With r2SCAN+rVV10, we obtain for a-AsSbSe (atomic ratio As:Sb:Se = 42:6:52) (remark: a learned potential made the glass) a vibrational entropy at 300 K of 5.06 k_B per atom and a zero-point energy of 25.7 meV/atom.

Calculations on NiPd4Pt (P2/m) with r2SCAN yield an energy above hull of 26 meV/atom, a cohesive energy of 4.48 eV/atom, a states at Fermi level of 1.09 per eV per atom, an unenhanced Sommerfeld coefficient of 15.42 mJ/(mol K²), a density of 13 g/cm³ and a formation energy with spin-orbit coupling of -0.023 eV/atom.

Calculations on CoAl (P6/mmm) with PBEsol+DMFT yield an electronic heat capacity coefficient γ of 15.428 mJ/(mol K²).

Calculations on the (001) surface of VIr2 (I41/amd) (17.3 Å film) with PBEsol+DMFT yield an electronic heat capacity coefficient γ of 12.285 mJ/(mol K²).